Computed values

| Formula | Symmetry | Theory | Result |
|---|---|---|---|
| monoclinic Pb2Se2SnTe | Cm | DFT (r2SCAN) | cell volume (Z = 4) 743.6 Å³ |
| CdIn2Se4 | P-42m | B3LYP | cell volume (Z = 1) 219.4 Å³ |